First-principles data

crystal  symmetry  method  result
monoclinic In6PAs5  No. 6  PBEsol  unit cell volume (Z = 1) 333.2 Å³
monoclinic LiMnSi2O6  No. 15  r2SCAN+U+rVV10  unit cell volume (Z = 4) 414.4 Å³
tetragonal ordered Si0.75Ge0.25S2  No. 121  MACE-MPA-0+D3(BJ) (machine-learned potential)  unit cell volume 499.4 Å³; number of atoms in the cell 24
VMoGe4  Cmme  BEEF-vdW  unit cell volume (Z = 4) 364.3 Å³
trigonal Sc3Cu2  No. 164  HSE06  unit cell volume (5 atoms) 99.90 Å³
monoclinic TiO2  No. 12  TPSSh  unit cell volume 213.0 Å³; number of atoms in the cell 18
chalcopyrite MgSiAs2  -  r²SCAN  unit cell volume 374.1 Å³; number of atoms in the cell 16
tetragonal Zn4Cu4As3P  No. 107  HSE06  unit cell volume 369.9 Å³; number of formula units Z 2